Calculated properties

BiHfTaO6 (P-31c) / DFT-r2SCAN / Bader partial charge averaged over Bi sites: 2.11 e / Bader partial charge averaged over Hf sites: 2.69 e / Bader partial charge averaged over Ta sites: 3.00 e / Bader partial charge averaged over O sites: -1.30 e
TiNb2Ge2 (P4/mbm) / DFT-r2SCAN / Bader partial charge averaged over Ti sites: 1.16 e / Bader partial charge averaged over Nb sites: 0.71 e / Bader partial charge averaged over Ge sites: -1.29 e
Cs3KPu2Br9 (P-1) / r2SCAN+U / Bader partial charge averaged over Cs sites: 0.89 e / Bader partial charge averaged over K sites: 0.83 e / Bader partial charge averaged over Pu sites: 1.74 e / Bader partial charge averaged over Br sites: -0.78 e
Cu2AlTe3 (Cc) / r2SCAN+rVV10 / Bader partial charge averaged over Cu sites: 0.22 e / Bader partial charge averaged over Al sites: 1.95 e / Bader partial charge averaged over Te sites: -0.80 e
NaSeF5 (Pnma) / DFT-r2SCAN / Bader partial charge averaged over Na sites: 0.92 e / Bader partial charge averaged over Se sites: 2.44 e / Bader partial charge averaged over F sites: -0.67 e
C15H16N2O5 (P21) / r2SCAN+rVV10 / Bader partial charge averaged over C sites: 0.17 e / Bader partial charge averaged over H sites: 0.19 e / Bader partial charge averaged over O sites: -0.96 e / Bader partial charge averaged over N sites: -0.42 e
Pd5PtSn2 (Pbam) / DFT-r2SCAN / Bader partial charge averaged over Pd sites: -0.25 e / Bader partial charge averaged over Pt sites: -0.61 e / Bader partial charge averaged over Sn sites: 0.94 e
C16H28CoN10O10 (P-1) / r2SCAN+rVV10 / Bader partial charge averaged over Co sites: 1.44 e / Bader partial charge averaged over C sites: 0.65 e / Bader partial charge averaged over O sites: -1.28 e / Bader partial charge averaged over N sites: -0.86 e / Bader partial charge averaged over H sites: 0.34 e
SrMg2AuSi (I4mm) / DFT-r2SCAN / Bader partial charge averaged over Sr sites: 1.39 e / Bader partial charge averaged over Mg sites: 1.48 e / Bader partial charge averaged over Au sites: -2.28 e / Bader partial charge averaged over Si sites: -2.07 e
Ba6RhAu2S (R3) / DFT-r2SCAN / Bader partial charge averaged over Ba sites: 1.09 e / Bader partial charge averaged over Rh sites: -1.89 e / Bader partial charge averaged over Au sites: -1.56 e / Bader partial charge averaged over S sites: -1.54 e
Cu4SiP8 (I41/a) / DFT-r2SCAN / Bader partial charge averaged over Cu sites: 0.30 e / Bader partial charge averaged over Si sites: 2.10 e / Bader partial charge averaged over P sites: -0.41 e
NbW2Mo3 (Imma) / DFT-r2SCAN / Bader partial charge averaged over Nb sites: 0.62 e / Bader partial charge averaged over W sites: -0.23 e / Bader partial charge averaged over Mo sites: -0.05 e
Rh2NiGe (Fmmm) / DFT-r2SCAN / Bader partial charge averaged over Rh sites: -0.31 e / Bader partial charge averaged over Ni sites: 0.18 e / Bader partial charge averaged over Ge sites: 0.44 e
La2CoHfO6 (P21/c) / r2SCAN+U / Bader partial charge averaged over La sites: 2.14 e / Bader partial charge averaged over Co sites: 1.40 e / Bader partial charge averaged over Hf sites: 2.62 e / Bader partial charge averaged over O sites: -1.38 e
SrPt2Sn4 (Pnma) / DFT-r2SCAN / Bader partial charge averaged over Sr sites: 1.35 e / Bader partial charge averaged over Pt sites: -1.35 e / Bader partial charge averaged over Sn sites: 0.34 e
SrCaPd2As2 (P-3m1) / DFT-r2SCAN / Bader partial charge averaged over Sr sites: 1.44 e / Bader partial charge averaged over Ca sites: 1.46 e / Bader partial charge averaged over Pd sites: -0.62 e / Bader partial charge averaged over As sites: -0.83 e
InSnVF6 (P1) / r2SCAN+U+rVV10 / Bader partial charge averaged over In sites: 0.97 e / Bader partial charge averaged over Sn sites: 1.61 e / Bader partial charge averaged over V sites: 2.10 e / Bader partial charge averaged over F sites: -0.78 e
Pt2RhS6 (C2/m) / r2SCAN+rVV10 / Bader partial charge averaged over Pt sites: 0.52 e / Bader partial charge averaged over Rh sites: 0.63 e / Bader partial charge averaged over S sites: -0.28 e
VFe2Pd9 (P4/mmm) / DFT-r2SCAN / Bader partial charge averaged over V sites: 1.29 e / Bader partial charge averaged over Fe sites: 0.84 e / Bader partial charge averaged over Pd sites: -0.33 e
Pt2AuGa4 (C2/m) / DFT-r2SCAN / Bader partial charge averaged over Pt sites: -1.12 e / Bader partial charge averaged over Au sites: -0.61 e / Bader partial charge averaged over Ga sites: 0.71 e
CrNb4S8 (P63/mmc) / DFT-r2SCAN / Bader partial charge averaged over Cr sites: 1.35 e / Bader partial charge averaged over Nb sites: 1.57 e / Bader partial charge averaged over S sites: -0.95 e
Ac3ZnFe2O9 (P-3m1) / r2SCAN+U / Bader partial charge averaged over Zn sites: 1.40 e / Bader partial charge averaged over Fe sites: 1.92 e / Bader partial charge averaged over Ac sites: 2.29 e / Bader partial charge averaged over O sites: -1.35 e
CaLaGa3 (Cmcm) / DFT-r2SCAN / Bader partial charge averaged over Ca sites: 1.36 e / Bader partial charge averaged over La sites: 1.47 e / Bader partial charge averaged over Ga sites: -0.94 e
Rh8Ir (I4/mmm) / DFT-r2SCAN / Bader partial charge averaged over Rh sites: 0.02 e / Bader partial charge averaged over Ir sites: -0.13 e